Simulation summary

| Formula | Space group | Functional | Heat capacity at constant pressure at 300 K by a learned potential [J/(mol K)] |
|---|---|---|---|
| scheelite HoCrO4 | - | a learned potential, quasi-harmonic to first order, at constant pressure, on a structure that the potential relaxed and DFT didn't | 113.4 |
| cubic Laves phase LuCo2 | Fd-3m | a learned potential, quasi-harmonic to first order, at constant pressure, on a structure that the potential relaxed and DFT didn't | 72.6 |
| Ba2Mg17 | R-3m | a learned potential, quasi-harmonic to first order, at constant pressure, on a structure that the potential relaxed and DFT didn't | 460 |
| Y4Pd3 | I-43d | a learned potential, quasi-harmonic to first order, at constant pressure, on a structure that the potential relaxed and DFT didn't | 172.9 |
| defect chalcopyrite CdIn2Te4 | - | a learned potential, quasi-harmonic to first order, at constant pressure, on a structure that the potential relaxed and DFT didn't | 170.8 |
| DyMg5CuAg3 | R3m | a learned potential, quasi-harmonic to first order, at constant pressure, on a structure that the potential relaxed and DFT didn't | 246 |
| Zr7Sn | P-6m2 | a learned potential, quasi-harmonic to first order, at constant pressure, on a structure that the potential relaxed and DFT didn't | 194.4 |
| NbRuSb | F-43m | PET-OMAD, quasi-harmonic to first order, at constant pressure, on a structure that the potential relaxed and DFT didn't | 71.4 |
| SrPtP2 | P2/m | PET-OMAD, quasi-harmonic to first order, at constant pressure (on a structure that the potential relaxed and DFT didn't) | 91.6 |
| CuCoMn2O6 | P1 | PET-OMat, quasi-harmonic to first order, at constant pressure (on a structure that the potential relaxed and DFT didn't) | 198 |
| La4Ir3 | I-43d | a learned potential, quasi-harmonic to first order, at constant pressure, on a structure that the potential relaxed and DFT didn't | 173.6 |
| MnMo2O7 | R-3 | PET-OMat, quasi-harmonic to first order, at constant pressure (on a structure that the potential relaxed and DFT didn't) | 193 |
| SmTaO4 | P2/c | a learned potential, quasi-harmonic to first order, at constant pressure, on a structure that the potential relaxed and DFT didn't | 115.8 |
| Ca4NiO6 | R-3c | a learned potential, quasi-harmonic to first order, at constant pressure, on a structure that the potential relaxed and DFT didn't | 221 |
| MgAl2S4 | I-42m | PET-OMAD, quasi-harmonic to first order, at constant pressure (on a structure that the potential relaxed and DFT didn't) | 149.8 |
| CaPbLaF7 | Imm2 | PET-MAD, quasi-harmonic to first order, at constant pressure (on a structure that the potential relaxed and DFT didn't) | 242 |